Calculated properties

We ran optB86b-vdW on NbCoNiAl in F4̄3m (under 6 GPa) and found that its DOS within ~0.2 eV of EF is 1.020 states/eV per atom, its Fermi velocity averaged over the Fermi surface is 2.067 10⁵ m/s, its DOS spin polarization near EF is -18.51 % and its largest on-site spin moment is 0.423 Bohr magnetons.
We ran GGA-PBEsol on AgSb₃O₆ in P2/m (at the lattice parameters of AgBi₃O₆) and found that its DOS within ~0.2 eV of EF is 0.266 states/eV per atom.
When the (110) face of Mo₄Cr in I4/m (thickness t = 4.9 Å) is calculated with r²SCAN+rVV10, the DOS within ~0.2 eV of EF is 0.931 states/eV per atom.
We ran TM on FeHfF₆ in R3̄ and found that its DOS within ~0.2 eV of EF is 0.932 states/eV per atom, its DOS spin polarization near EF is -100 % and its largest on-site spin moment is 3.701 Bohr magnetons.
When ZrNi₄Sb in F4̄3m (-1.2% biaxial strain parallel to (001)) is calculated with SOGGA, the DOS within ~0.2 eV of EF is 0.642 states/eV per atom, the DOS spin polarization near EF is -31.99 % and the largest on-site spin moment is 0.242 Bohr magnetons.
When WCu2In in P4/mmm is calculated with GGA-PBEsol, the DOS within ~0.2 eV of EF is 0.338 states/eV per atom, the Fermi velocity averaged over the Fermi surface is 6.043 10⁵ m/s, the VRH shear modulus G is 57.66 GPa, the Hill-averaged Young's modulus is 154.5 GPa, the stiffness matrix element C11 is 264.3 GPa and the stiffness matrix element C12 is 102.7 GPa.
We ran GGA-PBEsol on Ta₆InSn in Pm3̄ and found that its DOS within ~0.2 eV of EF is 1.361 states/eV per atom.
When Zr3S4Te2 in P-3m1 (-0.5% biaxial strain in the (0001) plane) is calculated with HSE, the DOS within ~0.2 eV of EF is 0.145 states/eV per atom.
When MnFe₃Ga₄ in P4/mmm is calculated with AM05, the DOS within ~0.2 eV of EF is 0.978 states/eV per atom, the DOS spin polarization near EF is -64.87 % and the largest on-site spin moment is 2.214 Bohr magnetons.
We ran PBEsol+SOC on SnSeTe in C2/m and found that its DOS within ~0.2 eV of EF is 0.428 states/eV per atom.
When V₂RhPd in P4/mmm is calculated with AM05, the DOS within ~0.2 eV of EF is 0.996 states/eV per atom and the Fermi velocity averaged over the Fermi surface is 3.617 10⁵ m/s.
We ran r²SCAN on CoPdO₃ in R3c and found that its DOS within ~0.2 eV of EF is 0.635 states/eV per atom.